First-principles data

DFT (r2SCAN) run on CdTi2 (#139) finished: unit cell volume (6 atoms) = 109.0 Å³
PET-OMat-S (machine-learned potential) run on In6Se3S2 (#166) finished: cell volume (hexagonal axes, 33 atoms) = 872.4 Å³
DFT-PBEsol run on Mg2Li2CO (#160) finished: volume of the unit cell (hexagonal axes, 18 atoms) = 203.3 Å³
r2SCAN+rVV10 run on Y5C2I9 (P21/c) finished: unit cell volume (64 atoms) = 2157 Å³
DFT-PBEsol run on ThCdLi2Te4 (#10) finished: unit-cell volume = 222.5 Å³, number of atoms in the cell = 8, volume per atom = 27.82 Å³
DFT (r2SCAN) run on AgCuTi (#129) finished: unit cell volume = 91.74 Å³, number of formula units Z = 2
DFT-PBEsol run on LaInGaAl2 (Cmcm) finished: volume of the conventional unit cell = 435.4 Å³, number of formula units Z = 4
Stillinger-Weber (force field) run on Hg8Se3STe4 (C2) finished: conventional cell volume = 971.6 Å³, number of formula units Z = 2
SevenNet-0 (machine-learned potential) run on Al4PN2Sb (#6) finished: cell volume = 127.3 Å³, number of atoms in the cell = 8, volume per atom = 15.91 Å³
PET-OMat-S (machine-learned potential) run on Ag2Mg3Ba (#191) finished: volume of the conventional unit cell = 156.8 Å³, number of atoms in the cell = 6
r2SCAN+SOC run on Si11C (#156) finished: unit cell volume = 222.2 Å³, number of atoms in the cell = 12
rVV10 run on Sb6Se4Te5 (#12) finished: volume of the unit cell (Z = 2) = 954.7 Å³
DFT (r2SCAN) run on RbKCdPb (Ama2) finished: volume of the unit cell (Z = 4) = 656.0 Å³, volume per atom = 41.00 Å³
hybrid DFT (HSE06) run on Gd2SbO2 (I4/mmm) finished: volume of the unit cell = 203.2 Å³, number of formula units Z = 2
DFT-PBEsol run on Sn3SiO8 (#71) finished: unit cell volume = 265.9 Å³, number of formula units Z = 2, volume per atom = 11.08 Å³
DFT (r2SCAN) run on HgCa2As2 (#139) finished: cell volume (Z = 2) = 295.3 Å³
DFT (r2SCAN) run on AlGa2Sb3 (#119) finished: volume of the unit cell (12 atoms) = 348.5 Å³
hybrid DFT (HSE06) run on CoNi3 (I4/mmm) finished: unit cell volume (Z = 4) = 178.4 Å³
r2SCAN+rVV10 run on CdHg2Te2S (#36) finished: unit cell volume (24 atoms) = 749.8 Å³
PET-OMat-S (machine-learned potential) run on Hg2CeSr (#123) finished: cell volume V = 120.9 Å³, number of atoms in the cell = 4
SevenNet-0 (machine-learned potential) run on NiFe2Si (#44) finished: unit cell volume = 88.92 Å³, number of formula units Z = 2, volume per atom = 11.12 Å³
PET-MAD-S 1.6 (machine-learned potential) run on Ag2CuSn (P3m1) finished: unit cell volume = 72.19 Å³, number of formula units Z = 1
hybrid DFT (HSE06) run on Zn3AgCu2Pd6 (#2) finished: unit-cell volume (Z = 1) = 174.2 Å³, volume per atom = 14.52 Å³
DFT (r2SCAN) run on NbPd (P4/mmm) finished: unit-cell volume (2 atoms) = 32.18 Å³
OFR2 run on CuRh2Hf3 (#123) finished: volume of the conventional unit cell (Z = 1) = 100.2 Å³
SevenNet-l3i5 (machine-learned potential) run on ordered Hf0.5Zr0.5O2 (#59) finished: cell volume V = 138.1 Å³, number of atoms in the cell = 12, volume per atom = 11.51 Å³
WC run on SrIn (C2/m) finished: unit cell volume (Z = 4) = 279.2 Å³
hybrid DFT (HSE06) run on CaC2-type BaO2 finished: unit cell volume (Z = 2) = 99.25 Å³
DFT (r2SCAN) run on AlEuLiH6 (#216) finished: cell volume = 385.2 Å³, number of atoms in the cell = 36
DFT (r2SCAN) run on ZrK2PoO6 (#225) finished: unit cell volume (Z = 4) = 560.2 Å³
DFT-PBE run on SrSnHfTiO6 (F-43m) finished: volume of the unit cell (Z = 4) = 527.8 Å³
DFT (r2SCAN) run on Al2PdSr (#63) finished: unit-cell volume (16 atoms) = 360.3 Å³